Computed values

α-Li4Zn(PO4)2 was studied in r2SCAN meta-GGA, where its shear modulus equals 37.1 GPa, its Young's modulus equals 93.5 GPa, its Poisson ratio equals 0.26, its density equals 2.91 g/cm³, its hydrostatic bulk modulus equals 65.3 GPa and its universal anisotropy index equals 0.24.
Br1 H2 La1 S2 (P21/m) was studied in r2SCAN meta-GGA, where its shear modulus equals 15.8 GPa, its Young's modulus equals 40.4 GPa, its Poisson ratio equals 0.28, its density equals 3.81 g/cm³, its hydrostatic bulk modulus equals 28.7 GPa and its universal anisotropy index equals 0.85.
Al1 Mn1 Zr1 (Cmcm) was studied in r2SCAN meta-GGA, where its shear modulus equals 77 GPa and its Young's modulus equals 183 GPa.
Within r2SCAN meta-GGA, Ru1 Zr3 (P4/mmm) is found to have a shear modulus of 59 GPa and a Young's modulus of 152 GPa.
Al1 Ni2 Sb1 Zr2 (I-42d) was studied in r2SCAN meta-GGA, where its shear modulus equals 81.3 GPa, its Young's modulus equals 202 GPa, its Poisson ratio equals 0.25, its density equals 6.82 g/cm³, its hydrostatic bulk modulus equals 133 GPa and its universal anisotropy index equals 0.06.
Within r2SCAN meta-GGA, SrRhPtGa2 (P4/nmm) is found to have a shear modulus of 34.5 GPa, a Young's modulus of 93.4 GPa, a Poisson ratio of 0.35, a density of 9.01 g/cm³, a hydrostatic bulk modulus of 106 GPa and a universal anisotropy index of 0.08.
Within r2SCAN meta-GGA, Fe1 Mn1 Pt2 (P4/mmm) is found to have a shear modulus of 94.5 GPa, a Young's modulus of 244 GPa, a Poisson ratio of 0.29, a density of 14.6 g/cm³, a hydrostatic bulk modulus of 196 GPa and a universal anisotropy index of 0.50.
Within r2SCAN+rVV10, C11H11N3S2 (P-1) is found to have a shear modulus of 5.8 GPa, a Young's modulus of 15.1 GPa, a Poisson ratio of 0.31, a density of 1.51 g/cm³, a hydrostatic bulk modulus of 12.0 GPa and a universal anisotropy index of 4.6.
Within r2SCAN+rVV10, CuPt-ordered InSb0.5As0.5 is found to have a shear modulus of 24.5 GPa, a Young's modulus of 63.3 GPa, a Poisson ratio of 0.30, a density of 5.64 g/cm³, a hydrostatic bulk modulus of 51.5 GPa and a universal anisotropy index of 0.67.
Within r2SCAN meta-GGA, In1 Pd3 Sb2 (Cmcm) is found to have a shear modulus of 31.7 GPa, a Young's modulus of 87.0 GPa, a Poisson ratio of 0.37, a density of 9.23 g/cm³, a hydrostatic bulk modulus of 115 GPa and a universal anisotropy index of 1.5.
La2 P4 Y1 Zr1 (P2/m) was studied in r2SCAN meta-GGA, where its shear modulus equals 60.0 GPa, its Young's modulus equals 148 GPa, its Poisson ratio equals 0.24, its density equals 5.07 g/cm³, its hydrostatic bulk modulus equals 93.8 GPa and its universal anisotropy index equals 0.67.
Within r2SCAN meta-GGA, Ge1 Mg2 N4 Pb1 (Pmn21) is found to have a shear modulus of 71 GPa and a Young's modulus of 180 GPa.
Within r2SCAN+U, Nb2 O9 V4 (P-1) is found to have a shear modulus of 74 GPa and a Young's modulus of 194 GPa.
Rh2 Si1 Zr1 (Cmcm) was studied in r2SCAN meta-GGA, where its shear modulus equals 74.9 GPa, its Young's modulus equals 201 GPa, its Poisson ratio equals 0.34, its density equals 8.80 g/cm³, its hydrostatic bulk modulus equals 210 GPa and its universal anisotropy index equals 1.5.
Within r2SCAN meta-GGA, Na2BaMg(PO4)2 (P-3m1) is found to have a shear modulus of 51.0 GPa, a Young's modulus of 129 GPa, a Poisson ratio of 0.26, a density of 3.87 g/cm³, a hydrostatic bulk modulus of 89.0 GPa and a universal anisotropy index of 0.14.
Cu1 In3 Y1 (I4mm) was studied in r2SCAN meta-GGA, where its shear modulus equals 36.5 GPa, its Young's modulus equals 94.0 GPa, its Poisson ratio equals 0.29, its density equals 7.30 g/cm³, its hydrostatic bulk modulus equals 73.6 GPa and its universal anisotropy index equals 0.02.
Nd2CoGe2 (C2/m) was studied in r2SCAN meta-GGA, where its shear modulus equals 48.1 GPa, its Young's modulus equals 117 GPa, its Poisson ratio equals 0.22, its density equals 7.47 g/cm³, its hydrostatic bulk modulus equals 68.6 GPa and its universal anisotropy index equals 0.48.
Within r2SCAN meta-GGA, Ba4 O10 Zr3 (I4/mmm) is found to have a shear modulus of 77 GPa and a Young's modulus of 195 GPa.
ordered SrZn2Sn0.5Ge1.5 (P-4m2) was studied in r2SCAN meta-GGA, where its shear modulus equals 32.2 GPa, its Young's modulus equals 82.3 GPa, its Poisson ratio equals 0.28, its density equals 6.07 g/cm³, its hydrostatic bulk modulus equals 62.3 GPa and its universal anisotropy index equals 0.16.
Within r2SCAN+rVV10, SrSe2F10 (C2/c) is found to have a shear modulus of 14.9 GPa, a Young's modulus of 38.6 GPa, a Poisson ratio of 0.30, a density of 4.28 g/cm³, a hydrostatic bulk modulus of 29.4 GPa and a universal anisotropy index of 1.4.
NaLiY3Te2Se3 (R3m) was studied in r2SCAN+rVV10, where its shear modulus equals 28 GPa and its Young's modulus equals 71 GPa.
Au1 Nb1 Ti1 (P4/nmm) was studied in r2SCAN meta-GGA, where its shear modulus equals 53.1 GPa, its Young's modulus equals 143 GPa, its Poisson ratio equals 0.35, its density equals 10.8 g/cm³, its hydrostatic bulk modulus equals 159 GPa and its universal anisotropy index equals 0.17.
Co2 Zn1 Zr1 (Fm-3m) was studied in r2SCAN meta-GGA, where its shear modulus equals 68.8 GPa, its Young's modulus equals 176 GPa, its Poisson ratio equals 0.28, its density equals 8.19 g/cm³, its hydrostatic bulk modulus equals 130 GPa and its universal anisotropy index equals 0.24.
La3CTe (Pnma) was studied in r2SCAN+rVV10, where its shear modulus equals 30.5 GPa, its Young's modulus equals 76.9 GPa, its Poisson ratio equals 0.26, its density equals 6.67 g/cm³, its hydrostatic bulk modulus equals 53.3 GPa and its universal anisotropy index equals 0.39.
Ag6 Ca12 In1 (Im-3) was studied in r2SCAN meta-GGA, where its shear modulus equals 10.5 GPa, its Young's modulus equals 28.1 GPa, its Poisson ratio equals 0.34, its density equals 3.54 g/cm³, its hydrostatic bulk modulus equals 28.6 GPa and its universal anisotropy index equals 0.00.
Zr4FeRh (P4/mcc) was studied in r2SCAN meta-GGA, where its shear modulus equals 27.5 GPa, its Young's modulus equals 76.6 GPa, its Poisson ratio equals 0.39, its density equals 7.44 g/cm³, its hydrostatic bulk modulus equals 118 GPa and its universal anisotropy index equals 1.4.
Within r2SCAN meta-GGA, Y2CoGa8 (P4/mmm) is found to have a shear modulus of 51.8 GPa, a Young's modulus of 129 GPa, a Poisson ratio of 0.25, a density of 6.77 g/cm³, a hydrostatic bulk modulus of 85.9 GPa and a universal anisotropy index of 0.07.
Al1 Fe1 Si1 (I4mm) was studied in r2SCAN meta-GGA, where its shear modulus equals 105 GPa and its Young's modulus equals 259 GPa.
NiOsTe4 (P21/c) was studied in DFT (PBEsol), where its shear modulus equals 60 GPa and its Young's modulus equals 152 GPa.
Cr3 Mo3 N5 (Cm) was studied in r2SCAN meta-GGA, where its shear modulus equals 142.5 GPa and its Young's modulus equals 369 GPa.
Within r2SCAN meta-GGA, Ga2 Li4 Mn3 Te9 (C2) is found to have a shear modulus of 6 GPa and a Young's modulus of 16 GPa.
Within r2SCAN meta-GGA, Al8 Ca3 Y1 (P3m1) is found to have a shear modulus of 49.3 GPa, a Young's modulus of 118 GPa, a Poisson ratio of 0.20, a density of 2.81 g/cm³, a hydrostatic bulk modulus of 65.4 GPa and a universal anisotropy index of 0.04.